DFT results

Formula  Space group  Theory  Result
BePdW$_2$O$_8$(101) surface  P4$_2$/m  r²SCAN  E$_{surf}$ 0.50 J m-2
F-43m BeSe(100) on P42/mnm RuIn3(100)  -  r2SCAN+rVV10  work of interfacial separation 1.23 J m-2; shortest interatomic distance across the interface 2.17 Å; interface dipole potential step ΔV 0.25 eV